| Formula | Space group | Functional | Heat capacity at constant pressure at 300 K by a learned potential [J/(mol K)] | observed |
|---|---|---|---|---|
| Ir5Zn2GeB2 | P4/mbm | a learned potential, quasi-harmonic to first order, at constant pressure, on a structure that the potential relaxed and DFT didn't | 225 | - |
| Li4MoRh6Sb6 | Im-3m | a learned potential, quasi-harmonic to first order, at constant pressure, on a structure that the potential relaxed and DFT didn't | 403 | - |
| Ta3Os9Si3B2 | P-62m | PET-OMAD, quasi-harmonic to first order, at constant pressure (on a structure that the potential relaxed and DFT didn't) | 377 | - |
| Zr5NiPb3 | P6_3/mcm | a learned potential, quasi-harmonic to first order, at constant pressure, on a structure that the potential relaxed and DFT didn't | 220.5 | - |
| Ba3Hf2Ta2O12 | P-4m2 | PET-OMAD, quasi-harmonic to first order, at constant pressure (on a structure that the potential relaxed and DFT didn't) | 391 | - |
| LuPdAs | P6_3mc | a learned potential, quasi-harmonic to first order, at constant pressure, on a structure that the potential relaxed and DFT didn't | 74.4 | - |
| BaAu4Ge12 | Im-3 | a learned potential, quasi-harmonic to first order, at constant pressure, on a structure that the potential relaxed and DFT didn't | 410 | - |
| Na2TmTl5 | P4/mmm | PET-OMat, quasi-harmonic to first order, at constant pressure (on a structure that the potential relaxed and DFT didn't) | 206.4 | - |
| Zr3Mo2Ge3B | P63/mcm | a learned potential, quasi-harmonic to first order, at constant pressure, on a structure that the potential relaxed and DFT didn't | 202.5 | - |
| Th3GeC | Cmcm | PET-OMat, quasi-harmonic to first order, at constant pressure (on a structure that the potential relaxed and DFT didn't) | 119.5 | - |
| Li2UF6 | P321 | PET-OMat, quasi-harmonic to first order, at constant pressure (on a structure that the potential relaxed and DFT didn't) | 209.7 | - |
| Zr3Ta2Al3B | P6_3/mcm | a learned potential, quasi-harmonic to first order, at constant pressure, on a structure that the potential relaxed and DFT didn't | 200.7 | - |
| Nb5Al3B | P6_3/mcm | PET-OMAD, quasi-harmonic to first order, at constant pressure, on a structure that the potential relaxed and DFT didn't | 197.1 | - |
| FeSi-type PdGa | - | a learned potential, quasi-harmonic to first order, at constant pressure, on a structure that the potential relaxed and DFT didn't | 48.8 | - |
| NaB3O5 | P2_1 | a learned potential, quasi-harmonic to first order, at constant pressure, on a structure that the potential relaxed and DFT didn't | 119.7 | Na2B6O10 (phase not stated): heat capacity = 243.51 J/(mol K) (single crystal, 298.15 K, drop calorimetry) |
| filled skutterudite CaOs4Sb12 | Im-3 | a learned potential, quasi-harmonic to first order, at constant pressure, on a structure that the potential relaxed and DFT didn't | 413 | - |
| LiCrF4 | Cmmm | a learned potential, quasi-harmonic to first order, at constant pressure, on a structure that the potential relaxed and DFT didn't | 122.4 | - |
| La3TiBi2Sb3 | P6_3/mcm | a learned potential, quasi-harmonic to first order, at constant pressure, on a structure that the potential relaxed and DFT didn't | 223.2 | - |
| ThRe2Si2 | Imma | PET-OMat, quasi-harmonic to first order, at constant pressure (on a structure that the potential relaxed and DFT didn't) | 114.5 | - |
| PrMgPdZn3 | R3m | a learned potential, quasi-harmonic to first order, at constant pressure, on a structure that the potential relaxed and DFT didn't | 148.8 | - |
| MgPd3H | Pm-3m | PET-OMAD, quasi-harmonic to first order, at constant pressure, on a structure that the potential relaxed and DFT didn't | 112.5 | - |
| Y2RuAl | Fm-3m | a learned potential, quasi-harmonic to first order, at constant pressure, on a structure that the potential relaxed and DFT didn't | 95.6 | - |
| LuMn2B6 | Immm | a learned potential, quasi-harmonic to first order, at constant pressure, on a structure that the potential relaxed and DFT didn't | 146.7 | - |
| RbCuTe | P6_3/mmc | PET-OMAD, quasi-harmonic to first order, at constant pressure (on a structure that the potential relaxed and DFT didn't) | 74.7 | - |